Simulation summary

orthorhombic ordered PbSe0.75Te0.25 [No. 47] by r²SCAN -> unit-cell volume (8 atoms) 246.9 Å³
orthorhombic BaAg2Al [No. 63] by MACE-MPA-0 (machine-learned potential) -> cell volume 431.1 Å³, number of atoms in the cell 16